At the the bands' velocities (r2SCAN, with PBEsol's spin-orbit correction) level, Lu$_2$SbTe [No. 166] (spin-orbit: if heavy) shows a plasma energy ħω_p calculated with r2SCAN, including any SOC shift of 4.66 eV.